Compound, Space group, Case, Functional, Remark, Result
Ti2NiAg, Fm-3m, cell parameters taken from Sc2NiAg, r2SCAN, -, average nearest-neighbor distance ⟨dNN⟩ 2.848 Å; mean distance between the titanium site and the 8 closest atoms 2.848 Å
SrRuSn3(100) surface, I4mm, 9.6 Å slab, r2SCAN, -, average nearest-neighbor distance ⟨dNN⟩ 2.756 Å; film thickness t from the outermost nuclear positions 7.529 Å; minimum interatomic distance 2.550 Å
Co2Ga2S5, P63/mmc, on the lattice of Fe2Ga2S5, r²SCAN+rVV10, -, average nearest-neighbor distance ⟨dNN⟩ 2.269 Å; mean distance between the cobalt site and the 7 closest atoms 2.391 Å
BaZnGa(11-20) surface, P63/mmc, 6.5 Å slab, r2SCAN, -, average nearest-neighbor distance ⟨dNN⟩ 2.802 Å; film thickness t from the outermost nuclear positions 4.487 Å; minimum interatomic distance 2.413 Å
MgBeZn2Se4, R3m, cell parameters taken from MgBeZn2S4, HSE06, -, average nearest-neighbor distance ⟨dNN⟩ 2.276 Å; mean distance between the selenium site and the 4 closest atoms 2.322 Å
calcium nitride(100) surface, C2/m, 19.4 Å slab, HSE06, -, average nearest-neighbor distance ⟨dNN⟩ 2.378 Å; film thickness t from the outermost nuclear positions 18.39 Å; minimum interatomic distance 2.306 Å
Al2SSeTe, Cm, cell parameters taken from Ga2SSeTe, r2SCAN, -, average nearest-neighbor distance ⟨dNN⟩ 2.366 Å; mean distance between the aluminum site and the 4 closest atoms 2.442 Å
Cd3S2Se, Cc, -, r2SCAN, doubtful: two programs disagree under PBEsol, average nearest-neighbor distance ⟨dNN⟩ 2.565 Å; b 12.66 Å
Ni3In, Pm-3m, [001]–[110] shear strain: +3%, r2SCAN, -, average nearest-neighbor distance ⟨dNN⟩ 2.588 Å; shortest center-to-vertex distance in the Ni coordination polyhedron 2.588 Å; longest Ni–X distance (X = first-shell neighbor) 2.643 Å
Pb4GeS2Se3, R-3m, cell parameters taken from Pb4SnS2Se3, HSE06, -, average nearest-neighbor distance ⟨dNN⟩ 2.996 Å; mean distance between the germanium site and the 6 closest atoms 2.913 Å
MgCd2Hg2S5(100) surface, I-4m2, 8.3 Å slab, HSE06, -, average nearest-neighbor distance ⟨dNN⟩ 2.464 Å; film thickness t from the outermost nuclear positions 6.659 Å; minimum interatomic distance 2.387 Å
Ra2PbTeO6(110) surface, Fm-3m, 6.2 Å slab, HSE06, -, average nearest-neighbor distance ⟨dNN⟩ 2.114 Å; film thickness t from the outermost nuclear positions 4.771 Å; minimum interatomic distance 1.862 Å
LaVMnP2, I-4m2, cell parameters taken from SrVMnP2, PBEsol, doubtful, average nearest-neighbor distance ⟨dNN⟩ 2.505 Å; mean distance between the lanthanum site and the 8 closest atoms 3.137 Å
1T-palladium diselenide, P-3m1, [0001]–[1-100] shear strain: +1.2%, r2SCAN, -, average nearest-neighbor distance ⟨dNN⟩ 2.526 Å; shortest center-to-vertex distance in the Pd coordination polyhedron 2.526 Å; longest Pd–X distance (X = first-shell neighbor) 2.528 Å
MgGa2Si2, I4/mmm, cell parameters taken from MgGa2Al2, r2SCAN, -, average nearest-neighbor distance ⟨dNN⟩ 2.644 Å; mean distance between the silicon site and the 8 closest atoms 2.728 Å
GaAl3As3Sb, Cm, "-1.5% biaxial strain in the (100) plane, other dimensions held", HSE06, -, average nearest-neighbor distance ⟨dNN⟩ 2.459 Å; shortest center-to-vertex distance in the Al coordination polyhedron 2.440 Å; longest Al–X distance (X = first-shell neighbor) 2.629 Å
Sc2RuIr, Fm-3m, cell parameters taken from Sc2RuCo, r2SCAN, -, average nearest-neighbor distance ⟨dNN⟩ 2.732 Å; mean distance between the iridium site and the 8 closest atoms 2.732 Å
KGdTe2, R-3m, "[0001] axis strained by +1.6%, remaining dimensions unchanged", PBEsol, -, average nearest-neighbor distance ⟨dNN⟩ 3.202 Å; shortest center-to-vertex distance in the Te coordination polyhedron 3.099 Å; longest Te–X distance (X = first-shell neighbor) 3.512 Å
NaLiZnSe2, C2/m, "(010) surface, 6.1 Å film", HSE06, -, average nearest-neighbor distance ⟨dNN⟩ 2.470 Å; film thickness t from the outermost nuclear positions 4.385 Å; minimum interatomic distance 2.376 Å
HfZrZn12In2, I4/mmm, cell parameters taken from HfZrPd12In2, r2SCAN, -, average nearest-neighbor distance ⟨dNN⟩ 2.804 Å; mean distance between the zinc site and the 12 closest atoms 2.825 Å
MnAlSn, Pnma, "biaxially strained by +1.6% in the (001) plane, cell otherwise fixed", HSE06, -, average nearest-neighbor distance ⟨dNN⟩ 2.621 Å; shortest center-to-vertex distance in the Mn coordination polyhedron 2.600 Å; longest Mn–X distance (X = first-shell neighbor) 3.311 Å
Ti3N, Cmmm, cell parameters taken from Ti3O, r2SCAN, -, average nearest-neighbor distance ⟨dNN⟩ 2.056 Å; mean distance between the nitrogen site and the 6 closest atoms 2.075 Å
Au4GeBi2(010) surface, P21/m, 9.2 Å slab, PBEsol, -, average nearest-neighbor distance ⟨dNN⟩ 2.639 Å; film thickness t from the outermost nuclear positions 8.037 Å; minimum interatomic distance 2.522 Å
ZrZnAl2, P4/mmm, cell parameters taken from ZrAuAl2, r2SCAN, -, average nearest-neighbor distance ⟨dNN⟩ 2.886 Å; mean distance between the zinc site and the 12 closest atoms 2.909 Å